DFT results

Task: estimate the optB88-vdW result for TiGe (space group Cmcm).
Answer: conventional cell volume (8 atoms) 131.7 Å³

Q: What does optB88-vdW give for gudmundite (FeSbS)?
A: The volume of the unit cell (12 atoms) is 207.1 Å³ and the volume per atom is 17.26 Å³.